DFT results

compound	space group	theory	result
BiSbSeBr	R-3m	r2SCAN+rVV10	conventional cell volume (hexagonal axes) 779.8 Å³; number of atoms in the cell 24
SrTiH4	R-3m	WC	conventional cell volume (hexagonal axes, Z = 3) 186.5 Å³
BaNiO2	P3121	r²SCAN	conventional cell volume 196.9 Å³; number of formula units Z 3; volume per atom 16.41 Å³
Hf4ZnGaN2	P-6m2	PET-OMat-S (machine-learned potential)	conventional cell volume (8 atoms) 125.4 Å³
Ni4SiAs8	I41/a	GGA-PBE	conventional cell volume 889.7 Å³; number of formula units Z 4
TiSnO4	P-421m	r2SCAN+U	conventional cell volume 135.4 Å³; number of formula units Z 2
GaTeCl	Pnnm	r2SCAN+D3(BJ)-ATM	conventional cell volume 349.1 Å³; number of formula units Z 4
KYTe4	P4/nbm	r2SCAN+rVV10	conventional cell volume (Z = 2) 402.0 Å³